{"compound": "CuBSi4N4", "space_group": "P-43m, No. 215", "method": "r2SCAN", "cell volume (Z = 1) [Å³]": 245.6}
{"compound": "PbCd5S6", "space_group": "R3, No. 146", "method": "SOGGA", "cell volume (hexagonal axes) [Å³]": 928.2, "number of formula units Z": 3, "volume per atom [Å³]": 25.78}
{"compound": "Ba2Sr2BeO5", "space_group": "P-3m1, No. 164", "method": "r2SCAN", "cell volume [Å³]": 182.8, "number of formula units Z": 1}
{"compound": "Cs2Ag3CeF12", "space_group": "C2", "method": "r2SCAN", "cell volume [Å³]": 738.4, "number of formula units Z": 2}